Within r2SCAN, IrGa₂ (#63) is found to have a net magnetic moment of 0.00 μB per atom.
Sn₅C₆Te₃ (#156) was studied in r2SCAN+rVV10, where its net magnetic moment equals 0.00 μB per atom.
Within optB86b-vdW, LiBiPoI₂ (#160) is found to have a net magnetic moment of 0.00 μB per atom.
Zn₃S₂Cl₂ (#47) was studied in r2SCAN, where its net magnetic moment equals 0.00 μB per atom.
Within r2SCAN, silver chromium disulfide (#160) is found to have a net magnetic moment of 0.00 μB per atom.
CaSnO2(OH)2 (Fdd2) was studied in r2SCAN+rVV10, where its net magnetic moment equals 0.00 μB per atom.
LiCaF3 (Pnma) was studied in r2SCAN, where its net magnetic moment equals 0.00 μB per atom.
pyrochroite manganese(II) hydroxide was studied in r2SCAN+rVV10, where its net magnetic moment equals 0.00 μB per atom.